r2SCAN gives ordered Na₁.₅Li₁.₅InF₆ in Ia3̄d, #230 a phonon entropy at 50 K of 20 J/(mol K), a phonon entropy at 100 K of 71 J/(mol K), a phonon entropy at 200 K of 170 J/(mol K), a phonon entropy at 298 K of 249 J/(mol K), a phonon entropy at 600 K of 407 J/(mol K) and a phonon entropy at 1000 K of 531 J/(mol K).